Na6TlF12 [R-3] | r2SCAN | effective density of states in the valence band at 300 K: 1.1e+21 cm⁻³ | spacing between the uppermost valence band and the next one of like spin: 0.00 eV | energy separation between the spin-up and spin-down valence-band maxima: 0.01 eV
vanadium pentasulfide [P2₁/m] | rVV10 | frequency of the lowest Γ-point optical mode (negative values denote imaginary frequencies): 63.52 cm⁻¹
KCaVO₄ [Cmcm] | r2SCAN | vibrational free energy at 50 K: 64 meV/atom | vibrational free energy at 100 K: 62 meV/atom | vibrational free energy at 200 K: 51 meV/atom | vibrational free energy at 298 K: 32 meV/atom | vibrational free energy at 600 K: -64 meV/atom | vibrational free energy at 1000 K: -246 meV/atom
CsCl-type ScIr, n-type conduction | r²SCAN+SOC (remark: The undoped crystal's own electrons and holes change the coefficient by 10 μV/K or more up to 10²¹ per cm³ at 300 K, up to 10²¹ at 600 K and up to 10²¹ at 900 K, and the second set's often at heavier doping and lower temperature too. Those values, of which some even have their sign reversed, hang on the overlap, and on giving electrons and holes the same relaxation time. HSE06 gives these bands no gap) | Seebeck coefficient at 900 K and a carrier concentration of 1e+18 cm⁻³: -13 uV/K | Seebeck coefficient at 900 K and a carrier concentration of 1e+19 cm⁻³: -13 uV/K | Seebeck coefficient at 900 K and a carrier concentration of 1e+20 cm⁻³: -17 uV/K | Seebeck coefficient at 900 K and a carrier concentration of 1e+21 cm⁻³: -54 uV/K
beta-Si3N4 [P63/m], holes | HSE06+SOC | Seebeck coefficient at 300 K and a carrier concentration of 1e+18 cm⁻³: 558 uV/K | Seebeck coefficient at 300 K and a carrier concentration of 1e+19 cm⁻³: 360 uV/K | Seebeck coefficient at 300 K and a carrier concentration of 1e+20 cm⁻³: 175 uV/K | Seebeck coefficient at 300 K and a carrier concentration of 1e+21 cm⁻³: 50 uV/K
Ag₂VF₆ [P4₂/mnm] | r²SCAN+U | formation energy relative to the convex hull: 8 meV/atom | crystallographic density Dx: 4.65 g/cm³
Li2AmSiO4 [I-42m] | r2SCAN | cell volume per atom: 11.2 Å3/atom
La₃GeS₂ [P3̄m1] | r²SCAN+rVV10 | volume-specific absorption cross-section σ_abs/V of a small sphere in H₂O (400–700 nm): 18 μm²/μm³ | volume-specific absorption cross-section σ_abs/V of a small sphere in H₂O (700–1350 nm): 12 μm²/μm³